First-principles data

PET-OMat-S (machine-learned potential) run on AgPtCu2 (space group P2/c, no. 13), m/n superlattice, m = 2, n = 2 finished: isotropic shear modulus μ (Hill approximation) = 46.92 GPa, E_Hill = 127.0 GPa, Poisson's ratio (Voigt–Reuss–Hill average) = 0.353, polycrystalline P-wave velocity = 4.093 km/s, aggregate shear-wave velocity VS = 1.949 km/s, θD from the mean sound velocity = 268.0 K
MACE-MPA-0 (machine-learned potential) run on Hf4ZnC2P (space group P-6m2) finished: isotropic shear modulus μ (Hill approximation) = 82.86 GPa, E_Hill = 203.8 GPa, C11 = 254.6 GPa, C12 = 90.29 GPa, C13 = 69.70 GPa, C33 = 181.9 GPa
SevenNet-l3i5 (machine-learned potential) run on ZrPd2O6 (space group P-31m, no. 162) finished: isotropic shear modulus μ (Hill approximation) = 74.77 GPa, E_Hill = 198.0 GPa, C11 = 309.4 GPa, C12 = 169.9 GPa, C13 = 142.7 GPa, C33 = 209.6 GPa
PET-MAD-S 1.6 (machine-learned potential) run on TaNbRu (space group I4mm, no. 107) finished: isotropic shear modulus μ (Hill approximation) = 89.42 GPa, E_Hill = 231.7 GPa, C11 = 304.0 GPa, C12 = 159.8 GPa, C13 = 125.8 GPa, C33 = 276.9 GPa
SevenNet-0 (machine-learned potential) run on Ir2CrGaO8 (space group Immm) finished: isotropic shear modulus μ (Hill approximation) = 72.38 GPa, E_Hill = 191.8 GPa, highest Gamma-point phonon wavenumber of the calculated cell = 712.9 cm⁻¹, enthalpy of mixing ΔH_mix from the Cmmm end members IrGaO4 and IrCrO4 = 4.473 meV/atom, Poisson's ratio (Voigt–Reuss–Hill average) = 0.325, polycrystalline P-wave velocity = 5.868 km/s
PET-OMAD-S (machine-learned potential) run on Mg3Rh2Cu (space group P4/mmm, no. 123) finished: isotropic shear modulus μ (Hill approximation) = 53.44 GPa, E_Hill = 136.4 GPa, C11 = 145.7 GPa, C12 = 84.94 GPa, C13 = 74.23 GPa, C33 = 155.7 GPa
WC run on Pb2SeS (space group R-3m), 1 + 1 superlattice finished: isotropic shear modulus μ (Hill approximation) = 32.47 GPa, E_Hill = 82.67 GPa, Poisson's ratio (Voigt–Reuss–Hill average) = 0.273, polycrystalline P-wave velocity = 3.619 km/s, aggregate shear-wave velocity VS = 2.022 km/s, θD from the mean sound velocity = 222.1 K
MACE-MPA-0 (machine-learned potential) run on CrRh (space group Pmma) finished: isotropic shear modulus μ (Hill approximation) = 110.8 GPa, E_Hill = 276.8 GPa, Poisson's ratio (Voigt–Reuss–Hill average) = 0.249, polycrystalline P-wave velocity = 5.822 km/s, aggregate shear-wave velocity VS = 3.365 km/s, θD from the mean sound velocity = 471.2 K